Simulation summary

## Ge2Mn3SiZr3 (P-62m, #189)
r2SCAN results
plasma frequency: 2.06 eV
Fermi velocity vF (rms): 2.57 ×10⁵ m/s
electrical resistivity times electron MFP: 34.3 ×10⁻¹⁶ Ω m²
minimum plasma energy ħω_p: 1.55 eV
maximum plasma frequency: 2.83 eV
resistivity scaling figure of merit ρλ for the best axis: 19.5 ×10⁻¹⁶ Ω m²

## NbRuIrZn (F-43m)
r2SCAN results
plasma frequency: 1.11 eV
Fermi velocity vF (rms): 3.55 ×10⁵ m/s
electrical resistivity times electron MFP: 163 ×10⁻¹⁶ Ω m²